First-principles data

Calculations on SrLaNi2As2 in P-3m1 with r²SCAN yield an E above hull of 15 meV/atom, a cohesion energy of 4.50 eV per atom, a density of states at the Fermi level of 0.30 per eV per atom, a Sommerfeld parameter γ from the bare DOS at E_F of 4.20 mJ/(mol K²) and a calculated density of 6.49 g/cm3.

Calculations on cobalt tin tantalum oxide (CoSnTa2O8) in #65 with a learned potential, harmonic, at constant volume, without any electrons' part, on a structure that the potential relaxed and DFT didn't yield a constant-volume heat capacity C_V at 298 K (MLIP, harmonic approximation) of 223 J/(mol K).

With r2SCAN+rVV10, we obtain for thorium technetium bromide (ThTcBr) in #166 an E above hull of 0.0 meV/atom, a cohesion energy of 5.78 eV per atom, a density of states at the Fermi level of 0.62 per eV per atom, a Sommerfeld parameter γ from the bare DOS at E_F of 4.38 mJ/(mol K²), a calculated density of 8.18 g/cm3 and a formation energy per atom including spin-orbit coupling of -0.954 eV per atom.

Calculations on La2Au2In intermetallic in #127 with r²SCAN yield an E above hull of 0.0 meV/atom, a cohesion energy of 4.32 eV per atom, a density of states at the Fermi level of 0.68 per eV per atom, a Sommerfeld parameter γ from the bare DOS at E_F of 8.05 mJ/(mol K²), a calculated density of 9.77 g/cm3 and a formation energy per atom including spin-orbit coupling of -0.919 eV per atom.

With r²SCAN, we obtain for ordered FeTe0.5S1.5 in #6 an E above hull of 156 meV/atom, a cohesion energy of 3.71 eV per atom, a density of states at the Fermi level of 0.40 per eV per atom, a Sommerfeld parameter γ from the bare DOS at E_F of 2.82 mJ/(mol K²), a calculated density of 4.85 g/cm3 and a formation energy per atom including spin-orbit coupling of -0.298 eV per atom.

Calculations on V4SbTe8 in F-43m with r2SCAN+rVV10 yield an E above hull of 83 meV/atom, a cohesion energy of 3.70 eV per atom, a density of states at the Fermi level of 0.73 per eV per atom, a Sommerfeld parameter γ from the bare DOS at E_F of 22.5 mJ/(mol K²), a calculated density of 6.15 g/cm3 and a formation energy per atom including spin-orbit coupling of -0.416 eV per atom.

With PBEsol+DMFT, we obtain for a (100) film of CrRh3 intermetallic (around 8 angstroms thick, outermost chromium swapped out for gallium) an electronic heat capacity coefficient of 21.640 mJ/(mol K²).

With r²SCAN, we obtain for Au3In with 2/18 of the Au sublattice occupied by Ni and 1/6 of the In sublattice by Pb (remark: it fails the test of stability) a (V_compound − V_elements)/V_elements of -3.13 %, a heat of formation of -0.0928 eV/atom and a ΔE vs. competing phases of 0.0334 eV/atom.

With r²SCAN, we obtain for LiSSb in #11 an E above hull of 22 meV/atom, a cohesion energy of 3.19 eV per atom, a density of states at the Fermi level of 0.004 per eV per atom, a Sommerfeld parameter γ from the bare DOS at E_F of 0.03 mJ/(mol K²), a calculated density of 3.80 g/cm3 and a formation energy per atom including spin-orbit coupling of -0.834 eV per atom.

With r²SCAN, we obtain for Pd3Cu6Au in P21/m an E above hull of 23 meV/atom, a cohesion energy of 4.01 eV per atom, a density of states at the Fermi level of 0.30 per eV per atom, a Sommerfeld parameter γ from the bare DOS at E_F of 7.0 mJ/(mol K²), a calculated density of 11.31 g/cm3 and a formation energy per atom including spin-orbit coupling of -0.102 eV per atom.

Calculations on Hf2TaVGe2 in Immm with r²SCAN yield an E above hull of 0.0 meV/atom, a cohesion energy of 6.19 eV per atom, a density of states at the Fermi level of 0.41 per eV per atom, a Sommerfeld parameter γ from the bare DOS at E_F of 5.76 mJ/(mol K²), a calculated density of 11.78 g/cm3 and a formation energy per atom including spin-orbit coupling of -0.671 eV per atom.

Calculations on RhGa2 intermetallic in #123 with PBEsol+DMFT yield an electronic heat capacity coefficient of 3.279 mJ/(mol K²).

Calculations on nickel tungsten boride (NiW3B4) in #8 (shear strain of +5.4% between the [100] and [010] directions) with PBEsol+DMFT yield an electronic heat capacity coefficient of 6.784 mJ/(mol K²).

Calculations on lanthanum rhodium indium silicide (La2Rh5InSi2) in #127 with r²SCAN yield an E above hull of 79 meV/atom, a cohesion energy of 5.57 eV per atom, a density of states at the Fermi level of 0.26 per eV per atom, a Sommerfeld parameter γ from the bare DOS at E_F of 6.1 mJ/(mol K²) and a calculated density of 8.95 g/cm3.

With r²SCAN, we obtain for AgGa6Al3 intermetallic in #36 an E above hull of 120 meV/atom, a cohesion energy of 2.96 eV per atom, a density of states at the Fermi level of 0.28 per eV per atom, a Sommerfeld parameter γ from the bare DOS at E_F of 6.6 mJ/(mol K²) and a calculated density of 5.36 g/cm3.

With PBEsol+DMFT, we obtain for niobium zinc carbide (Nb2ZnC) in #194 (+1% (10-10) biaxial strain) an electronic heat capacity coefficient of 2.772 mJ/(mol K²).

Calculations on NbSnS2Se2 in P-3m1 (+1% biaxial strain in the (0001) plane) with PBEsol+DMFT yield an electronic heat capacity coefficient of 7.368 mJ/(mol K²).

With r2SCAN+rVV10, we obtain for Bi3SSe3 in #11 an E above hull of 101 meV/atom, a cohesion energy of 3.01 eV per atom, a density of states at the Fermi level of 0.37 per eV per atom, a Sommerfeld parameter γ from the bare DOS at E_F of 6.16 mJ/(mol K²), a calculated density of 7.49 g/cm3 and a formation energy per atom including spin-orbit coupling of -0.255 eV per atom.

With r²SCAN, we obtain for scandium silver selenide (ScAgSe2) in #113 an entropy (298.15 K) of 158.48 J/(mol K).

Calculations on CuMg14VO16 in Pmmm with r2SCAN+U yield an E above hull of 58 meV/atom, a density of states at the Fermi level of 0.05 per eV per atom, a Sommerfeld parameter γ from the bare DOS at E_F of 3.8 mJ/(mol K²) and a calculated density of 3.93 g/cm3.

With r²SCAN, we obtain for Cs3Rh2F9 in P63/mmc a lattice vibrational entropy at 50 K of 84 J/(mol K), a lattice vibrational entropy at 100 K of 185 J/(mol K), a lattice vibrational entropy at 200 K of 343 J/(mol K), a lattice vibrational entropy at 298 K of 456 J/(mol K), a lattice vibrational entropy at 600 K of 682 J/(mol K) and a lattice vibrational entropy at 1000 K of 855 J/(mol K).

With PBEsol+DMFT, we obtain for nickel aluminum sulfide (Ni3AlS4) in #121 an electronic heat capacity coefficient of 27.480 mJ/(mol K²).

With r²SCAN, we obtain for FeNiPd6 in P4/mmm an E above hull of 44 meV/atom, a cohesion energy of 4.31 eV per atom, a density of states at the Fermi level of 0.84 per eV per atom, a Sommerfeld parameter γ from the bare DOS at E_F of 15.76 mJ/(mol K²) and a calculated density of 10.97 g/cm3.

With r²SCAN, we obtain for Co4IrS8 in C2/m an E above hull of 81 meV/atom, a cohesion energy of 4.26 eV per atom, a density of states at the Fermi level of 0.11 per eV per atom, a Sommerfeld parameter γ from the bare DOS at E_F of 3.4 mJ/(mol K²), a calculated density of 5.66 g/cm3 and a formation energy per atom including spin-orbit coupling of -0.437 eV per atom.